At the GFN1-xTB (tight binding) level, SnGe (space group P-3m1, no. 164) shows a conventional cell volume (4 atoms) of 114.2 Å³.
At the HSE06 level, MoLaN<sub>3</sub> (space group Ama2, no. 40) shows a unit cell volume (20 atoms) of 322.1 Å³ and a volume per atom of 16.10 Å³.
According to HSE06, CuInS2 (space group Pna21) has a cell volume V of 344.8 Å³, a number of atoms in the cell of 16 and a volume per atom of 21.55 Å³.
At the HSE06 level, Cs<sub>5</sub>GeSb<sub>2</sub>As (space group Pnma, no. 62) shows a unit cell volume (Z = 4) of 1652 Å³.